Simulation summary

Q: What does DFT (r2SCAN) give for HfSi3S8 (space group C2/m) (remark: doubtful: the result may have an error that comes from the set-up or the analysis)?
A: The mean radius of the first coordination shell around the sulfur site is 2.341 angstrom.